DFT results

Task: estimate the BEEF-vdW result for Cu4BeZnGe2Se6Te2 (space group Pm).
Answer: volume 23.7 Å³ per atom